First-principles data

When CaIrCuH6 (R3m) is calculated with r²SCAN, the net magnetic moment is 0.00 μB per atom.

When TiVC2 (P4/mmm) is calculated with r²SCAN, the lowest optical phonon at the zone centre (negative if imaginary) is 283.9 cm⁻¹.

When CeSn3 (Pm-3m) is calculated with r²SCAN, the density is 7.75 g/cm³, the cohesive energy is 3.97 eV/atom and the states at Fermi level is 0.762 per eV per atom.

When PbZnSe2 (P3m1) (at 2 GPa) is calculated with GGA-PBEsol, the volume is 28.3 Å³ per atom.

We ran r²SCAN on CsRhPb4 (I4/mcm) and found that its density is 8.51 g/cm³, its energy above competing phases is 0 meV/atom, its cohesive energy is 3.14 eV/atom and its states at Fermi level is 0.19 per eV per atom.

When Li2ZrSi2 (I4/mmm) is calculated with GGA-PBE, the volume is 15.8 Å³ per atom.

When calcium thioaluminate (I-4) (compare: structure) is calculated with PBEsol against the same structure, the energy in PBEsol above the lower structure in its try's report is 54 meV per atom.

We ran GGA-PBEsol on TaMo (Cmmm) and found that its density is 14.06 g/cm³, its mean distance to the nearest neighbour is 2.735 Å, its lattice constant a is 3.197 Å, its lattice constant b is 4.609 Å, its lattice constant c is 4.439 Å and its mean distance from the Ta site to its 8 nearest neighbours is 2.770 Å.

We ran r²SCAN on ThNi2B6 (Immm) and found that its net magnetic moment is 0.00 μB per atom.

When H in an interstitial position in AcCuSe2 (P2_1/c) is calculated with the study of a defect (r2SCAN, against HSE06's band edges), the defect's formation energy in mid-gap, under the growth that favours it is 1.45 eV and the formation energy of interstitial H⁺ at the valence-band top, from H2 gas is 0.78 eV.

We ran GGA-PBEsol on TlBiS2 (R-3m) (at 4 GPa) (remark: without LO-TO splitting) and found that its highest zone-center phonon frequency is 250 cm⁻¹.

We ran r²SCAN on Sc2Ni3Be7 (P6/mmm) and found that its shear modulus is 93 GPa and its Young's modulus is 226 GPa.

When 20 nm of Si with 1×10²¹ cm⁻³ P on 1×10¹⁸ cm⁻³ B, after 0.0015 s at 1250 °C is calculated with r2SCAN solubility by mass action in a pair-diffusion simulation, the active dopant at the surface is 33.8 10¹⁹ cm⁻³.

We ran r2SCAN0 on lithium hexafluorotantalate (R-3) and found that its formation energy is -3.58 eV per atom.

When KLaCd2O4 (P-3m1) is calculated with r²SCAN, the mean electron effective mass is 0.34 electron masses.

We ran r²SCAN on Zr3Rh4Sn2 (P-62m) and found that its density is 9.16 g/cm³, its energy above competing phases is 168 meV/atom, its cohesive energy is 5.74 eV/atom and its states at Fermi level is 0.43 per eV per atom.